Computed values

crystal & space group & theory & result \\
\hline
monoclinic Rb$_3$ScTh$_2$Te$_6$ & C2/m & r²SCAN+rVV10 & ω$_p$ 2.20 eV; square root of the mean-square Fermi velocity 3.41 ×10⁵ m/s; interconnect figure of merit ρλ 35.7 ×10⁻¹⁶ Ω m²; smallest intraband plasma frequency 1.08 eV; maximum plasma energy ħω_p 2.59 eV; ρλ along the most favorable axis 25.8 ×10⁻¹⁶ Ω m² \\
orthorhombic Y$_2$NiPdGa$_4$ & Amm2 & r²SCAN & ω$_p$ 3.99 eV; square root of the mean-square Fermi velocity 5.28 ×10⁵ m/s; interconnect figure of merit ρλ 17.1 ×10⁻¹⁶ Ω m²; smallest intraband plasma frequency 3.31 eV; maximum plasma energy ħω_p 4.68 eV; ρλ along the most favorable axis 12.3 ×10⁻¹⁶ Ω m² \\
NiCu3 & Fm-3m & r²SCAN & ω$_p$ 6.21 eV; square root of the mean-square Fermi velocity 6.21 ×10⁵ m/s; interconnect figure of merit ρλ 8.31 ×10⁻¹⁶ Ω m² \\
tetragonal TiIrPtZn & I$\bar{4}$m2 & r²SCAN & ω$_p$ 5.24 eV; square root of the mean-square Fermi velocity 6.92 ×10⁵ m/s; interconnect figure of merit ρλ 12.8 ×10⁻¹⁶ Ω m²; smallest intraband plasma frequency 2.88 eV; maximum plasma energy ħω_p 8.10 eV; ρλ along the most favorable axis 5.47 ×10⁻¹⁶ Ω m² \\
monoclinic VCr$_3$As$_4$ & P2/m & r²SCAN & ω$_p$ 2.78 eV; square root of the mean-square Fermi velocity 3.54 ×10⁵ m/s; interconnect figure of merit ρλ 31.5 ×10⁻¹⁶ Ω m²; smallest intraband plasma frequency 2.63 eV; maximum plasma energy ħω_p 2.87 eV; ρλ along the most favorable axis 28.4 ×10⁻¹⁶ Ω m² \\
triclinic NiMo$_6$Se$_8$ & P1 & r²SCAN & ω$_p$ 0.59 eV; square root of the mean-square Fermi velocity 1.51 ×10⁵ m/s; interconnect figure of merit ρλ 231 ×10⁻¹⁶ Ω m²; smallest intraband plasma frequency 0.42 eV; maximum plasma energy ħω_p 0.76 eV; ρλ along the most favorable axis 149 ×10⁻¹⁶ Ω m² \\
hexagonal BaZnSi & P6$_3$/mmc & r²SCAN & ω$_p$ 2.05 eV; square root of the mean-square Fermi velocity 4.60 ×10⁵ m/s; interconnect figure of merit ρλ 55.5 ×10⁻¹⁶ Ω m²; smallest intraband plasma frequency 1.24 eV; maximum plasma energy ħω_p 2.36 eV; ρλ along the most favorable axis 43.1 ×10⁻¹⁶ Ω m² \\
SrPt2InSi & P4/nmm & r²SCAN & ω$_p$ 4.85 eV; square root of the mean-square Fermi velocity 5.97 ×10⁵ m/s; interconnect figure of merit ρλ 13.3 ×10⁻¹⁶ Ω m²; smallest intraband plasma frequency 4.25 eV; maximum plasma energy ħω_p 5.12 eV; ρλ along the most favorable axis 12.0 ×10⁻¹⁶ Ω m² \\
Zr3VZn8 & R3m & r²SCAN & ω$_p$ 2.45 eV; square root of the mean-square Fermi velocity 3.25 ×10⁵ m/s; interconnect figure of merit ρλ 28.8 ×10⁻¹⁶ Ω m²; smallest intraband plasma frequency 2.28 eV; maximum plasma energy ħω_p 2.54 eV; ρλ along the most favorable axis 26.7 ×10⁻¹⁶ Ω m² \\
tetragonal CaCo$_2$SiB & I4mm & r²SCAN & ω$_p$ 3.95 eV; square root of the mean-square Fermi velocity 4.42 ×10⁵ m/s; interconnect figure of merit ρλ 14.1 ×10⁻¹⁶ Ω m²; smallest intraband plasma frequency 3.51 eV; maximum plasma energy ħω_p 4.71 eV; ρλ along the most favorable axis 10.4 ×10⁻¹⁶ Ω m² \\
hexagonal La$_2$Al$_2$I & P6$_3$/mmc & r²SCAN+rVV10 & ω$_p$ 2.92 eV; square root of the mean-square Fermi velocity 5.15 ×10⁵ m/s; interconnect figure of merit ρλ 30.2 ×10⁻¹⁶ Ω m²; smallest intraband plasma frequency 1.31 eV; maximum plasma energy ħω_p 3.45 eV; ρλ along the most favorable axis 21.8 ×10⁻¹⁶ Ω m² \\
tetragonal Ni$_3$As & I$\bar{4}$ & r²SCAN & ω$_p$ 2.44 eV; square root of the mean-square Fermi velocity 2.37 ×10⁵ m/s; interconnect figure of merit ρλ 20.4 ×10⁻¹⁶ Ω m²; smallest intraband plasma frequency 1.91 eV; maximum plasma energy ħω_p 3.26 eV; ρλ along the most favorable axis 11.7 ×10⁻¹⁶ Ω m² \\
hexagonal La$_2$Ru$_3$Al & P6$_3$/mmc & r²SCAN & ω$_p$ 3.39 eV; square root of the mean-square Fermi velocity 3.41 ×10⁵ m/s; interconnect figure of merit ρλ 15.9 ×10⁻¹⁶ Ω m²; smallest intraband plasma frequency 2.95 eV; maximum plasma energy ħω_p 3.59 eV; ρλ along the most favorable axis 14.2 ×10⁻¹⁶ Ω m² \\
Ni10Sn5P3 & P-1 & r²SCAN & ω$_p$ 2.73 eV; square root of the mean-square Fermi velocity 3.26 ×10⁵ m/s; interconnect figure of merit ρλ 23.3 ×10⁻¹⁶ Ω m²; smallest intraband plasma frequency 2.21 eV; maximum plasma energy ħω_p 3.19 eV; ρλ along the most favorable axis 18.4 ×10⁻¹⁶ Ω m² \\
orthorhombic MgNi$_5$B$_2$ & Immm & r²SCAN & ω$_p$ 4.38 eV; square root of the mean-square Fermi velocity 4.11 ×10⁵ m/s; interconnect figure of merit ρλ 12.0 ×10⁻¹⁶ Ω m²; smallest intraband plasma frequency 3.54 eV; maximum plasma energy ħω_p 5.20 eV; ρλ along the most favorable axis 9.42 ×10⁻¹⁶ Ω m² \\
Nb4CN & C2/m & r²SCAN & ω$_p$ 4.86 eV; square root of the mean-square Fermi velocity 5.29 ×10⁵ m/s; interconnect figure of merit ρλ 12.0 ×10⁻¹⁶ Ω m²; smallest intraband plasma frequency 4.67 eV; maximum plasma energy ħω_p 5.15 eV; ρλ along the most favorable axis 10.8 ×10⁻¹⁶ Ω m² \\
BiNb2O6 & C2/m & r²SCAN & ω$_p$ 1.72 eV; square root of the mean-square Fermi velocity 3.54 ×10⁵ m/s; interconnect figure of merit ρλ 60.0 ×10⁻¹⁶ Ω m²; smallest intraband plasma frequency 0.18 eV; maximum plasma energy ħω_p 2.82 eV; ρλ along the most favorable axis 22.4 ×10⁻¹⁶ Ω m² \\
monoclinic Pd$_7$Cu$_2$ & C2/m & r²SCAN & ω$_p$ 4.74 eV; square root of the mean-square Fermi velocity 3.32 ×10⁵ m/s; interconnect figure of merit ρλ 9.35 ×10⁻¹⁶ Ω m²; smallest intraband plasma frequency 3.95 eV; maximum plasma energy ħω_p 5.15 eV; ρλ along the most favorable axis 7.84 ×10⁻¹⁶ Ω m² \\
MgTiZn2 & Fm-3m & r²SCAN & ω$_p$ 3.78 eV; square root of the mean-square Fermi velocity 4.64 ×10⁵ m/s; interconnect figure of merit ρλ 16.5 ×10⁻¹⁶ Ω m² \\
monoclinic Bi$_3$Sb$_2$ & Cm & r²SCAN+rVV10 & ω$_p$ 0.81 eV; square root of the mean-square Fermi velocity 4.54 ×10⁵ m/s; interconnect figure of merit ρλ 368 ×10⁻¹⁶ Ω m²; smallest intraband plasma frequency 0.72 eV; maximum plasma energy ħω_p 0.92 eV; ρλ along the most favorable axis 288 ×10⁻¹⁶ Ω m² \\
tetragonal AgGa$_2$Se$_4$ & I$\bar{4}$ & r²SCAN+rVV10 & ω$_p$ 1.79 eV; square root of the mean-square Fermi velocity 1.97 ×10⁵ m/s; interconnect figure of merit ρλ 34.0 ×10⁻¹⁶ Ω m²; smallest intraband plasma frequency 1.72 eV; maximum plasma energy ħω_p 1.82 eV; ρλ along the most favorable axis 32.1 ×10⁻¹⁶ Ω m² \\
orthorhombic Nb$_8$Ir & Fmmm & r²SCAN & ω$_p$ 5.53 eV; square root of the mean-square Fermi velocity 4.94 ×10⁵ m/s; interconnect figure of merit ρλ 9.00 ×10⁻¹⁶ Ω m²; smallest intraband plasma frequency 5.51 eV; maximum plasma energy ħω_p 5.54 eV; ρλ along the most favorable axis 8.77 ×10⁻¹⁶ Ω m² \\
Sc4MgCu2Au & R-3m & r²SCAN & ω$_p$ 3.77 eV; square root of the mean-square Fermi velocity 3.55 ×10⁵ m/s; interconnect figure of merit ρλ 13.2 ×10⁻¹⁶ Ω m²; smallest intraband plasma frequency 3.39 eV; maximum plasma energy ħω_p 3.94 eV; ρλ along the most favorable axis 12.2 ×10⁻¹⁶ Ω m² \\
rhombohedral VMoMnFeAl & R3m & r²SCAN & ω$_p$ 1.14 eV; square root of the mean-square Fermi velocity 1.79 ×10⁵ m/s; interconnect figure of merit ρλ 70.9 ×10⁻¹⁶ Ω m²; smallest intraband plasma frequency 0.64 eV; maximum plasma energy ħω_p 1.33 eV; ρλ along the most favorable axis 54.4 ×10⁻¹⁶ Ω m² \\
tetragonal Y$_2$Ni$_4$ZnGa$_3$ & P$\bar{4}$m2 & r²SCAN & ω$_p$ 4.71 eV; square root of the mean-square Fermi velocity 4.76 ×10⁵ m/s; interconnect figure of merit ρλ 11.1 ×10⁻¹⁶ Ω m²; smallest intraband plasma frequency 3.93 eV; maximum plasma energy ħω_p 5.06 eV; ρλ along the most favorable axis 9.29 ×10⁻¹⁶ Ω m² \\
orthorhombic RuIBr$_2$ & Amm2 & r²SCAN+rVV10 & ω$_p$ 0.67 eV; square root of the mean-square Fermi velocity 1.21 ×10⁵ m/s; interconnect figure of merit ρλ 174 ×10⁻¹⁶ Ω m²; smallest intraband plasma frequency 0.59 eV; maximum plasma energy ħω_p 0.78 eV; ρλ along the most favorable axis 157 ×10⁻¹⁶ Ω m² \\
monoclinic BaRh(PO$_4$)$_2$ & C2/m & r²SCAN & ω$_p$ 1.03 eV; square root of the mean-square Fermi velocity 1.58 ×10⁵ m/s; interconnect figure of merit ρλ 79.0 ×10⁻¹⁶ Ω m²; smallest intraband plasma frequency 0.40 eV; maximum plasma energy ħω_p 1.41 eV; ρλ along the most favorable axis 41.7 ×10⁻¹⁶ Ω m² \\
TiTa3In2C2 & P3m1 & r²SCAN & ω$_p$ 3.57 eV; square root of the mean-square Fermi velocity 4.45 ×10⁵ m/s; interconnect figure of merit ρλ 19.0 ×10⁻¹⁶ Ω m²; smallest intraband plasma frequency 2.25 eV; maximum plasma energy ħω_p 4.07 eV; ρλ along the most favorable axis 14.8 ×10⁻¹⁶ Ω m² \\
tetragonal MoRh$_4$Pt$_3$ & I4/mmm & r²SCAN & ω$_p$ 4.91 eV; square root of the mean-square Fermi velocity 3.90 ×10⁵ m/s; interconnect figure of merit ρλ 8.67 ×10⁻¹⁶ Ω m²; smallest intraband plasma frequency 3.94 eV; maximum plasma energy ħω_p 5.33 eV; ρλ along the most favorable axis 7.56 ×10⁻¹⁶ Ω m² \\
hexagonal LaRh$_3$Cu$_2$ & P6/mmm & r²SCAN & ω$_p$ 3.11 eV; square root of the mean-square Fermi velocity 2.85 ×10⁵ m/s; interconnect figure of merit ρλ 15.9 ×10⁻¹⁶ Ω m²; smallest intraband plasma frequency 3.11 eV; maximum plasma energy ħω_p 3.13 eV; ρλ along the most favorable axis 14.8 ×10⁻¹⁶ Ω m² \\
orthorhombic Pd$_3$BiSb$_2$ & Cmcm & r²SCAN & ω$_p$ 5.66 eV; square root of the mean-square Fermi velocity 7.94 ×10⁵ m/s; interconnect figure of merit ρλ 12.9 ×10⁻¹⁶ Ω m²; smallest intraband plasma frequency 5.47 eV; maximum plasma energy ħω_p 5.91 eV; ρλ along the most favorable axis 11.8 ×10⁻¹⁶ Ω m² \\
monoclinic Sc$_4$RhPd$_5$ & C2/m & r²SCAN & ω$_p$ 3.28 eV; square root of the mean-square Fermi velocity 3.92 ×10⁵ m/s; interconnect figure of merit ρλ 20.0 ×10⁻¹⁶ Ω m²; smallest intraband plasma frequency 3.06 eV; maximum plasma energy ħω_p 3.40 eV; ρλ along the most favorable axis 18.9 ×10⁻¹⁶ Ω m² \\